| crystal | space group | theory | result |
|---|---|---|---|
| Ba2Cu2ThS5 | C2/m | DFT (r2SCAN) | shear modulus 30.0 GPa; Young's modulus 75.6 GPa; Poisson ratio 0.26; density 5.49 g/cm³; hydrostatic bulk modulus 52.1 GPa; universal anisotropy index 0.59 |
| Cu2Al3 | P-3m1 | DFT (r2SCAN) | resistivity times mean free path along worst axis 15.5 ×10⁻¹⁶ Ω m² |